First-principles data

Ti₂CoRh [P4/mmm, #123] by DFT-r2SCAN → E_above_hull 14 meV/atom, crystal binding energy relative to isolated atoms 5.48 eV atom⁻¹, electronic density of states at the Fermi level N(E_F) 0.75 per eV per atom, bare linear specific-heat coefficient γ_b 7.12 mJ/(mol K²), mass density 7.55 g cm⁻³
Sr₂MgRh₂ [P4/mbm, #127] by DFT-r2SCAN → E_above_hull 91 meV/atom, crystal binding energy relative to isolated atoms 3.46 eV atom⁻¹, electronic density of states at the Fermi level N(E_F) 0.30 per eV per atom, bare linear specific-heat coefficient γ_b 3.50 mJ/(mol K²), mass density 5.60 g cm⁻³
TiV₂Mn [Immm, #71] by DFT-r2SCAN → E_above_hull 54 meV/atom, crystal binding energy relative to isolated atoms 4.38 eV atom⁻¹, electronic density of states at the Fermi level N(E_F) 1.00 per eV per atom, bare linear specific-heat coefficient γ_b 9.44 mJ/(mol K²), mass density 6.45 g cm⁻³
Ba6AsPo2I3 [C2/m] by r2SCAN+rVV10 → E_above_hull 2 meV/atom, crystal binding energy relative to isolated atoms 3.89 eV atom⁻¹, electronic density of states at the Fermi level N(E_F) 0.40 per eV per atom, bare linear specific-heat coefficient γ_b 11.4 mJ/(mol K²), mass density 5.50 g cm⁻³, SOC-corrected formation energy -1.712 eV atom⁻¹
BaAu₄Bi [F4̄3m, #216] by DFT-r2SCAN → E_above_hull 81 meV/atom, crystal binding energy relative to isolated atoms 3.40 eV atom⁻¹, electronic density of states at the Fermi level N(E_F) 0.31 per eV per atom, bare linear specific-heat coefficient γ_b 4.38 mJ/(mol K²), mass density 13.59 g cm⁻³, SOC-corrected formation energy -0.400 eV atom⁻¹
Ca₂CuAu [Amm2, #38] by DFT-r2SCAN → E_above_hull 20 meV/atom, crystal binding energy relative to isolated atoms 3.36 eV atom⁻¹, electronic density of states at the Fermi level N(E_F) 0.55 per eV per atom, bare linear specific-heat coefficient γ_b 5.16 mJ/(mol K²), mass density 5.78 g cm⁻³, SOC-corrected formation energy -0.502 eV atom⁻¹
CaFeRhC₂ [I4̄m2, #119] by DFT-r2SCAN → E_above_hull 361 meV/atom, crystal binding energy relative to isolated atoms 5.36 eV atom⁻¹, electronic density of states at the Fermi level N(E_F) 0.28 per eV per atom, bare linear specific-heat coefficient γ_b 3.30 mJ/(mol K²), mass density 5.69 g cm⁻³
V₂MoNi [P4/mmm, #123] by DFT-r2SCAN → E_above_hull 79 meV/atom, crystal binding energy relative to isolated atoms 5.00 eV atom⁻¹, electronic density of states at the Fermi level N(E_F) 0.71 per eV per atom, bare linear specific-heat coefficient γ_b 6.68 mJ/(mol K²), mass density 8.04 g cm⁻³